Calculated properties

Within DFT-r2SCAN, tetragonal Zn₂SiS₄ [I4̄2m] is found to have an ordinary index of refraction n_o (E ⊥ c) of 2.257 and an index of refraction for c-polarized light of 2.277.
Within DFT-r2SCAN, tetragonal MgRh₄ZnAl₂ [P4/mmm] is found to have a formation energy of -0.88 eV/atom.
Rb2AcNp2O7 [P21] was studied in r2SCAN+U, where its theoretical lowest direct bandgap equals 1.59 eV and its theoretical energy gap including spin-orbit interaction equals 1.36 eV.
a (103)-oriented tetragonal ThAu₂Si₂ surface [I4/mmm] (outermost layer Au, subsurface Si) was studied in DFT-r2SCAN, where its surface energy per unit area equals 0.82 J m-2.
the SiO₂(001) (P4₁2₁2)/orthorhombic InGaN₂(010) [wurtzite (10-10)] interface was studied in r2SCAN+rVV10, where its ideal work of separation equals 2.50 J m-2, its minimum distance across the interface d_min equals 1.73 Å and its interface dipole Δ equals 2.82 eV.
Within r2SCAN+rVV10, rhombohedral Rh₃Te₈ [R3̄] is found to have a mean Rh Bader volume of 17.8 Å3 and a mean Te Bader volume of 27.0 Å3.
Within r2SCAN+U+rVV10, tetragonal Sr₂FeO₃Br [P4/nmm] (at 600 K) is found to have a κ_L along a of 2.7 W/(m K) and a κ_lat (b axis) of 2.7 W/(m K).
Within r2SCAN+rVV10, the orthorhombic GeSe(100)/orthorhombic Bi₂O₂S(021) interface is found to have an ideal work of separation of 0.487 J m-2 and a minimum distance across the interface d_min of 1.92 Å.